Computed values

bilayer with WSeS on top of PtS2; r2SCAN+rVV10 with HSE06 band edges (remark: this method failed a lab check: barrier for holes); VBO (PtS2 − WSeS): -0.968 eV